DFT results

Compound  Symmetry  Case  Theory  Result
BaHfP₂O₈  P3̄m1  -  MACE-MPA-0+D3(BJ) (machine-learned potential)  lowest ω_opt(Γ) (< 0 if imaginary) -65.70 cm^-1
BaSrGa₂Ge₂  P6₃/mmc  -  DFT-r2SCAN  CIE 1976 lightness 71; colour parameter a* -2; CIELAB b* 5; C* 5
Th₂Ge  I4/mcm  -  DFT-r2SCAN  modulus of rigidity (G) 43.4 GPa; Young's modulus E 111 GPa; Poisson's ratio ν 0.28; ρ_calc 10.6 g cm⁻³; bulk modulus under hydrostatic loading 82.6 GPa; universal anisotropic index 0.28
LuₓY₁₋ₓNiO₃ (x = 0.25)  Pnma  random substitutional alloy  r2SCAN+U  average Lu–O bond length 2.36 Å; average Y–O bond length 2.39 Å
TiV3O8  Cc  -  r2SCAN+U shifted to the HSE06 gap  refractive index along the b axis at 589 nm 2.53; refractive index for 589 nm light polarised at an angle of 32° to the a-axis 2.60; index of refraction at 589 nm for light polarized 49° from the c-axis 2.71
Ti10Sn7  P-31m  -  PET-OMAD-S (machine-learned potential)  Hill shear modulus 57.42 GPa; Hill-averaged Young's modulus 145.5 GPa; elastic modulus C11 190.0 GPa; elastic modulus C12 75.84 GPa; elastic modulus C13 49.09 GPa; elastic modulus C33 208.9 GPa
monoclinic MnSb₂S₄  -  -  r2SCAN+rVV10, with HSE06's ε∞  maximum phonon frequency ω_max at Γ (with NAC) 337 cm^-1; maximum refractive index n over all polarization directions 3.24
Mg2ZnTe3  Cc  (010) surface  DFT-r2SCAN  surface ionization potential 6.0 eV
LiMgFeO3  Imm2  +0.75% uniaxial strain along [001]  DFT-r2SCAN  cell volume per atom 9 Å^3/atom
HfTiZrSn  P4mm  -  PET-OMat-S (machine-learned potential)  cell volume per atom 21 Å^3/atom
TaVW₂  Fm3̄m  -  PET-MAD-S 1.6 (machine-learned potential)  Hill shear modulus 62.75 GPa; Hill-averaged Young's modulus 171.0 GPa; elastic modulus C11 294.6 GPa; elastic modulus C12 163.0 GPa; elastic modulus C44 60.78 GPa; Poisson's ratio (Hill) 0.362
La₃YSc₄O₁₂  Pm  -  DFT-r2SCAN  ΔE_f -3.8 eV/atom
Dy₂Cu(SO₄)₂(TeO₃)₂  P1̄  -  DFT-r2SCAN  net moment of the non-4f electrons 0.00 μB per formula unit
Cs4TlMn3Br12  Im-3m  -  r2SCAN+U+rVV10  electron DOS mass m_de 0.25 m_0; conduction band effective density of states N_c at 300 K 3.2e+18 per cm³; energy separation to the next conduction band of the same spin 3.30 eV; effective mass (holes) 1.3 m_0; density-of-states mass m_d* for holes 1.2 m_0; hole effective density of states (Nv) at 300 K 3.2e+19 per cm³
Sr₃GaGe₃  C2/m  -  DFT-r2SCAN  average Sr Bader charge 1.31 e; average Ga Bader charge -0.23 e; average Ge Bader charge -1.24 e
HfRhPtZn  I-4m2  -  DFT-PBEsol  cell volume per atom 15 Å^3/atom
BaPd2As2  P4/mmm  -  DFT-r2SCAN  B_0 63 GPa
Pt₇Cd  Fm3̄m  (110) face  DFT-r2SCAN  γ_surf 1.7 J m-2
MgBeHg₂Te₄  I4̄2m  -  DFT (LDA)  hole conductivity effective mass (directional harmonic mean) 0.117 m_0
RhPd₂Bi₄  C2/m  -  DFT-r2SCAN  elastic constant C44 36.4 GPa; elastic constant C55 30.8 GPa; elastic constant C66 32.4 GPa; elastic constant C15 -14.5 GPa; elastic constant C25 5.3 GPa; elastic constant C35 15.1 GPa
VSe2  C2/m  -  r2SCAN+rVV10  ω_p 2.11 eV; v_F,rms 2.81 ×10⁵ m/s; interconnect figure of merit ρλ 38.4 ×10⁻¹⁶ Ω m²; smallest principal plasma frequency 0.77 eV; max. plasma freq. 2.65 eV; figure of merit ρλ along the optimal transport axis 24.7 ×10⁻¹⁶ Ω m²
Ca₂Pd₄GaSi₃  P4̄m2  -  DFT-r2SCAN  ρλ figure of merit along the worst transport axis 19.9 ×10⁻¹⁶ Ω m²
P42/nmc Nb4O5(101) on Cmcm HfTe5(010)  -  -  r2SCAN+rVV10  work per unit area to separate the interface into two free surfaces 1.04 J m-2; d_min (film–substrate) 2.70 Å; work function difference (film minus the substrate) -1.22 eV
Li2ZnSiSe2S2  C2  -  DFT-HSE06  lowest ω_opt(Γ) (< 0 if imaginary) 83.68 cm^-1
NiAg₃Al₃  R3m  -  EAM (force field)  lowest ω_opt(Γ) (< 0 if imaginary) 33.89 cm^-1
Mn₂VCl₆  C2/m  -  r2SCAN+U+rVV10  MFA critical temperature T_c 36 K; paramagnetic Curie–Weiss temperature -29 K
NbCr₄Al  F4̄3m  -  DFT-r2SCAN  average Nb Bader charge 0.67 e; average Cr Bader charge -0.41 e; average Al Bader charge 0.98 e
Ba₂GeTe₄  Ama2  -  r2SCAN+rVV10  5p-projected electron count per Ba site in the occupied bands 6.0; centre of gravity of the occupied Ba 5p states with respect to the top of the valence band -12.93 eV; 4s-projected electron count per Ge site in the occupied bands 1.4; centre of gravity of the occupied Ge 4s states with respect to the top of the valence band -8.82 eV; 4p-projected electron count per Ge site in the occupied bands 2.5; 5s-projected electron count per Te site in the occupied bands 1.8
IrV₃O₉  C2/c  (001) face, terminated by half a layer of IrO over O  r2SCAN+U  vertical relaxation of surface oxygen (negative towards the centre of the slab) -0.72 Å; vertical relaxation of surface iridium (negative towards the centre of the slab) -0.89 Å
La₂MgBi  P4/mmm  -  r2SCAN+rVV10  modulus of rigidity (G) 29.8 GPa; Young's modulus E 73.6 GPa; Poisson's ratio ν 0.23; ρ_calc 6.74 g cm⁻³; bulk modulus under hydrostatic loading 45.6 GPa; universal anisotropic index 0.24
Co₁₃Zn₃  Amm2  -  DFT-r2SCAN  average Co Bader charge -0.02 e; average Zn Bader charge 0.09 e
Sr₂PtCu₃  Pmm2  -  DFT-r2SCAN  modulus of rigidity (G) 27.3 GPa; Young's modulus E 71.3 GPa; Poisson's ratio ν 0.30; ρ_calc 7.00 g cm⁻³; bulk modulus under hydrostatic loading 58.3 GPa; universal anisotropic index 0.15